DFT results

Q: What does r2SCAN meta-GGA give for Si: the Si(001) surface with 6 F added, structure f66d45?
A: The energy from the start is -3.35 eV.

Q: What does PBEsol give for MoSe2: monolayer MoSe2 with 3 O and 1 H added, and 1 Se removed, structure e34bfa?
A: The energy from the start is -3.96 eV.

Q: What does PBEsol give for HfO2: monoclinic HfO2 with 1 Ti and 2 H added, and 1 Hf removed, structure 8948a8?
A: The energy from the start is -1.93 eV.

Task: estimate the r2SCAN meta-GGA result for SiC: 4H-SiC with 3 C and 1 H added, and 1 Si removed, in charge state +1, structure fa0c0e.
Answer: energy from the start -0.51 eV

Task: estimate the PBEsol result for TiN: the TiN(001) surface with 3 Al added and 1 N removed, structure b004d4.
Answer: energy from the start 1.27 eV

Q: What does PBEsol give for GaN: GaN with 1 Mg, 2 O and 1 H added, and 1 N removed, in charge state −2, structure f4dca0?
A: The energy from the start is -2.32 eV.

Q: What does PBEsol give for ZrO2: monoclinic ZrO2 with 1 C added and 3 O removed, in charge state −1, structure 9a123b?
A: The energy from the start is -0.74 eV.

Task: estimate the PBEsol result for SiO2: α-quartz with 1 N added and 2 O removed, in charge state +1, structure 4c9b87.
Answer: energy from the start -0.93 eV

Q: What does PBEsol give for BN: monolayer hexagonal BN with 1 O added, and 2 B and 1 N removed, structure 9f911c?
A: The energy from the start is -1.41 eV.

Q: What does PBEsol give for Al2O3: the α-Al2O3(0001) surface with 2 Al and 2 F added, and 1 O removed, structure 917408?
A: The energy from the start is 0.54 eV.

Task: estimate the PBEsol result for InP: InP with 2 C and 2 O added, and 1 In and 1 P removed, in charge state −2, structure ab913e.
Answer: energy from the start -2.52 eV

Q: What does r2SCAN meta-GGA give for Ge: germanium with 1 F and 1 Ge added, in charge state +1, structure fe024a?
A: The energy from the start is -0.25 eV.